Simulation summary

crystal  space group  case  theory  remark  result
Al4Au3Fe2Rh3  I4/mmm, #139  -  PBEsol+DMFT  -  maximum dynamically screened moment of a d shell in the paramagnetic state 2.703 μ_B; largest unscreened (instantaneous) d-shell local moment 2.860 μ_B
C13H17ClN2O3S  P-1, #2  -  r²SCAN+rVV10  -  energy above the convex hull 218 meV atom⁻¹; cohesion energy 4.63 eV per atom; density 1.56 g/cm³
Bi2Ge2O7  C2/m, #12  positive charge carriers (holes)  r²SCAN with spin–orbit coupling  -  thermoelectric power (TEP) at room temperature with doping of 1e+18 per cubic centimetre 584 μV/K; thermoelectric power (TEP) at room temperature with doping of 1e+19 per cubic centimetre 386 μV/K; thermoelectric power (TEP) at room temperature with doping of 1e+20 per cubic centimetre 194 μV/K; thermoelectric power (TEP) at room temperature with doping of 1e+21 per cubic centimetre 59 μV/K
AlPdTa  I4mm, #107  -  r2SCAN  -  ρλ along the worst axis 25.1 ×10⁻¹⁶ Ω m²
double perovskite IrLuO6Sr2  -  -  r2SCAN  -  rms atomic displacement of strontium per Cartesian direction at 0 K 0.042 angstrom; rms atomic displacement of lutetium per Cartesian direction at 0 K 0.028 angstrom; rms atomic displacement of iridium per Cartesian direction at 0 K 0.025 angstrom; rms atomic displacement of oxygen per Cartesian direction at 0 K 0.059 angstrom
AgBiPtS3  P212121  -  r2SCAN  -  theoretical E_gap 0.9 eV
C16H18CuO10  P-1, #2  -  r²SCAN+rVV10  -  net magnetic moment μ 0.0 μB per atom
CuDyO8W2  P-1, #2  -  r2SCAN  -  high-frequency dielectric constant ε∞ 5.10; ionic dielectric constant 12.5; refractive index (RI) 2.26; birefringence δ 0.351; R (below Eg) 0.149; optical polarizability 21.2 Å³ per formula unit
CrCs8FN9O5(010) slab  P1, #1  no spin  r²SCAN+rVV10  perhaps lowered by a distortion  surface energy γ 0.3 J/m²
silver aluminium selenide  P3m1, #156  -  r2SCAN  -  rms atomic displacement of silver per Cartesian direction at 0 K 0.072 angstrom; rms atomic displacement of aluminum per Cartesian direction at 0 K 0.055 angstrom; rms atomic displacement of selenium per Cartesian direction at 0 K 0.042 angstrom
La6RhPt5  C2/m  -  r2SCAN  -  daylight transmission at 10 nm thickness 36 %; spectral width of the hyperbolic regime 0.00 eV; ⟨ε2^inter⟩ (800–2500 nm) 8.2
C30H18N4  P-1, #2  -  r²SCAN+rVV10 shifted to the HSE06 gap  -  index of refraction at 50° to the b-axis for a wavelength of 589 nm 3.25; principal refractive index at 589 nm (axis inclined 35° to c) 2.14; n(589 nm) at 5° from the a axis 3.34
Ca8RhPt2  Cm  -  r2SCAN  -  volume per atom 30 Å^3/atom
Hf5ScRu4Ga2  I4/mmm  -  PBEsol  -  electronic density of states near the Fermi level (within about 0.4 eV) 0.483 states/eV per atom; Hill-averaged shear modulus GH 70.23 GPa; polycrystalline Young's modulus (Hill) 184.7 GPa; ω_max(Γ) of the simulation cell 264.1 cm^-1; enthalpy of mixing ΔH_mix from the P4/mmm end members Sc3Ru2Ga and Hf3Ru2Ga -14.07 meV atom⁻¹; ν (Hill average) 0.315
LaO12Y7  I212121, #24  -  r²SCAN shifted to the HSE06 gap  -  RI at 589 nm (along a) 1.93; RI at 589 nm (along b) 1.92; index of refraction along c at a wavelength of 589 nm 1.93
Sr2Ir2Zn3  C2/m  -  r2SCAN  -  Bader partial charge averaged over Sr sites 1.32 e; Bader partial charge averaged over Ir sites -1.40 e; Bader partial charge averaged over Zn sites 0.06 e
Ge2PdRu  P4/mmm, #123  -  PBEsol  -  lowest zone-centre optic mode frequency (negative when imaginary) 69.47 cm^-1
BiCoSc4  C2/c, #15  -  r2SCAN  -  Bader partial charge averaged over Sc sites 1.22 e; Bader partial charge averaged over Co sites -2.80 e; Bader partial charge averaged over Bi sites -2.07 e
Co2Se3Te  C2/m, #12  -  r²SCAN+rVV10  -  ε2 at 0.5 eV excluding the intraband (Drude) term 51; ε2 at 0.75 eV excluding the intraband (Drude) term 29; ε2 at 1 eV excluding the intraband (Drude) term 24; ε2 at 1.25 eV excluding the intraband (Drude) term 24; ε2 at 1.5 eV excluding the intraband (Drude) term 19; ε2 at 2 eV excluding the intraband (Drude) term 17
magnesium boron nitride  P4/mmm, #123  silicon at the boron position, in the growth that favours it most  r²SCAN with HSE06 band edges  further charges may be stable  defect formation energy E^f for a mid-gap Fermi level 2.80 eV
CH3NH3AsO2·H2O  P21, #4  -  r²SCAN and r²SCAN+rVV10  -  highest infrared-active longitudinal optical mode frequency 3384 cm^-1
monoclinic calcium carbide-III  -  -  r2SCAN  -  ΔE(VB1–VB2) 0.12 eV
Rb2Pa(IO3)6  R-3  -  HSE06  -  magnitude of the largest Pa magnetic moment within atomic spheres 0.81 μ_B
Ag2Ca2LaSn2  R-3m, #166  -  r2SCAN  -  real part ε1 of the complex permittivity for 633 nm light 6.9; ε″(633 nm) 16
Au5ClRb6  C2/m, #12  -  r2SCAN  -  energy above the convex hull 69 meV atom⁻¹; cohesion energy 2.48 eV per atom; density 5.17 g/cm³; DFT+SOC formation energy -0.518 eV per atom
Ca5Pd4  C2/m, #12  -  r2SCAN  -  Bader partial charge averaged over Ca sites 1.31 e; Bader partial charge averaged over Pd sites -1.64 e
BMg8Pt4  Fd-3m, #227  -  r2SCAN  -  D(EF) 0.20 per eV per atom
YPdSn3  I4mm  -  r2SCAN  -  per-atom electron population of the occupied Sn(5p) states 2.7; mean energy of the filled tin 5p states measured from the Fermi level -3.52 eV
GeSbS  Pnna  -  r²SCAN+rVV10  -  per-atom electron population of the occupied Ge(4s) states 1.3; occupied Ge 4s band center relative to the valence band maximum -8.92 eV; per-atom electron population of the occupied Ge(4p) states 2.4; per-atom electron population of the occupied Sb(5s) states 1.7; occupied Sb 5s band center relative to the valence band maximum -8.28 eV; per-atom electron population of the occupied Sb(5p) states 3.1
CuF6Nb  R-3, #148  -  r2SCAN  -  Nb quadrupolar coupling magnitude 1.64 MHz; highest zero-field quadrupole resonance frequency of the Nb nuclei 0.273 MHz; Vzz at the F nucleus 5.85 ×10²¹ V/m²; F quadrupolar asymmetry parameter ηQ 0.26
HoRhZn  Pnma, #62  -  r2SCAN  -  modulus of rigidity 33.5 GPa; Young's modulus of elasticity 91.5 GPa; Poisson's ratio (μ) 0.37; density 10.1 g/cm³; bulk modulus B 114 GPa; universal elastic anisotropy (AU) 0.73
tetragonal potassium hydrogen difluoride  -  CB electrons  r²SCAN with spin–orbit coupling  -  thermoelectric power (TEP) at room temperature with doping of 1e+18 per cubic centimetre -422 μV/K; thermoelectric power (TEP) at room temperature with doping of 1e+19 per cubic centimetre -230 μV/K; thermoelectric power (TEP) at room temperature with doping of 1e+20 per cubic centimetre -77 μV/K